[PBEsol] orthorhombic Mg2ScSbN4 (Pmn2_1, #31): volume of the unit cell = 218.3 Å³, number of atoms in the cell = 16
[r2SCAN] tetragonal AuCd (P4/mmm, #123): unit cell volume = 37.69 Å³, number of atoms in the cell = 2, volume per atom = 18.84 Å³
[PBE] tetragonal LaInSb (I4_1md, #109): volume of the unit cell (Z = 4) = 379.4 Å³
[r2SCAN] TaNb4C5 (C2/m): conventional cell volume = 224.7 Å³, number of atoms in the cell = 20
[PBE] tetragonal BaSnZr2O6 (P4/mmm, #123): unit cell volume = 148.8 Å³, number of atoms in the cell = 10
[BEEF-vdW] orthorhombic SrAu2MgGe (Imm2, #44): cell volume (10 atoms) = 234.6 Å³
[SevenNet-0 (machine-learned potential)] rhombohedral CsK2LaI6 (R3, #146): volume of the unit cell (hexagonal axes) = 1683 Å³, number of formula units Z = 3, volume per atom = 56.10 Å³
[LDA] MgRh2ZnGa2 (P-3m1): volume of the conventional unit cell = 83.20 Å³, number of formula units Z = 1
[PBEsol] monoclinic Si3Ge3N8 (Cc, #9): volume of the unit cell (56 atoms) = 640.0 Å³
[r2SCAN] tetragonal RbWAs2F (P4/mmm, #123): cell volume = 108.0 Å³, number of atoms in the cell = 5
[r2SCAN] hexagonal Zr3Tc3BeSi2 (P-62m, #189): conventional cell volume (9 atoms) = 140.7 Å³, volume per atom = 15.63 Å³
[PET-OMat-S (machine-learned potential)] BaMnSbBi (I4/mmm): cell volume = 511.7 Å³, number of formula units Z = 4, volume per atom = 31.98 Å³
[r2SCAN] hexagonal Ca3Ag3BiP2 (P-6, #174): unit cell volume = 198.8 Å³, number of formula units Z = 1
[LDA] Li12Cl9IBr2 (C2/m): unit cell volume = 813.7 Å³, number of formula units Z = 2, volume per atom = 16.95 Å³
[r2SCAN] trigonal ScTaC (P-3m1, #164): unit cell volume (6 atoms) = 92.40 Å³, volume per atom = 15.40 Å³
[LDA] orthorhombic LiHSe (lithium hydroselenide) (Ama2, #40): unit cell volume = 198.1 Å³, number of formula units Z = 4, volume per atom = 16.51 Å³